1. I4/mmm Ba2ZrS4 (001) on top of Fm-3m KI (100): r2SCAN+rVV10 work of separation 0.561 J/m2, shortest film–substrate distance 3.08 Å, interface dipole potential 0.277 eV
2. P21/c LaTaO4(001) on P-4m2 Si3Ge(112) [diamond structure (110)], fit 2: r2SCAN+rVV10 work of separation 1.39 J/m2, shortest film–substrate distance 1.67 Å, interface dipole potential -1.47 eV
3. Fm-3m KH (100) on top of Pmc2_1 AlInN2 (100) [wurtzite (11-20)]: r2SCAN+rVV10 work of separation 1.33 J/m2, shortest film–substrate distance 2.08 Å, interface dipole potential -4.00 eV
4. P6_3/mmc Cr2AlC (0001) on top of Pmc2_1 InGaN2 (010) [wurtzite (10-10)]: r2SCAN+rVV10 (remark: this method failed a lab check: work of separation) work of separation 3.14 J/m2
5. I-42d AgGaSe2 (110) on top of I-42d MgGeP2 (110): r2SCAN+rVV10 work of separation 1.40 J/m2, shortest film–substrate distance 2.31 Å, interface dipole potential 0.226 eV
6. Cmcm Pd3S (001) on top of R-3m As (0001): r2SCAN+rVV10 work of separation 1.56 J/m2, shortest film–substrate distance 2.35 Å
7. Pmc2_1 AlInN2 (100) [wurtzite (11-20)] on top of P-4m2 InGaAs2 (112) [zincblende (110)]: r2SCAN+rVV10 work of separation 1.25 J/m2, shortest film–substrate distance 1.93 Å, interface dipole potential -0.485 eV
8. Fm-3m GeTe (100) on top of P4_2/mnm MgSb2O6 (100): r2SCAN+rVV10 work of separation 0.95 J/m2, shortest film–substrate distance 1.83 Å, interface dipole potential -1.44 eV
9. Pnma YScO3 (100) on top of P4_12_12 MgAs4 (100): r2SCAN+rVV10 work of separation 0.81 J/m2, shortest film–substrate distance 2.06 Å, interface dipole potential -0.38 eV
10. Fddd TiSi2 (001) on top of Cmcm Pd3Te2 (010): r2SCAN+rVV10 work of separation 2.69 J/m2, shortest film–substrate distance 2.29 Å, work function difference (film minus the substrate) -0.793 eV
11. C2/m NbSb2 (20-1) on top of P6_3mc AlN (11-20): r2SCAN+rVV10 (remark: this method failed a lab check: work of separation) work of separation 0.991 J/m2
12. P2/c Lu2WO6 (100) on top of Pa-3 FeS2 (100): r2SCAN+rVV10 work of separation 0.99 J/m2, shortest film–substrate distance 1.97 Å, interface dipole potential -0.67 eV
13. CuZn (110) on a TiN (110) substrate: r2SCAN+rVV10 work of separation 2.84 J/m2, Wad (capped at 2γ_metal) 2.84 J/m2, contact angle 40.9 °, equilibrium interfacial distance d0 2.14 Å
14. P4/mbm Nb3Si2 (111) on top of Fm-3m K2O (110): r2SCAN+rVV10 (remark: this method failed a lab check: work of separation) work of separation 1.52 J/m2
15. Pnma BaCu2Se2(001) on R-3c Al2O3(11-23), fit 2: r2SCAN+rVV10 work of separation 1.25 J/m2, shortest film–substrate distance 1.98 Å, interface dipole potential 1.06 eV
16. Fddd TiSi2 (001) on top of P2_12_12_1 BeO2H2 (101): r2SCAN+rVV10 (remark: this method failed a lab check: work of separation) work of separation 0.799 J/m2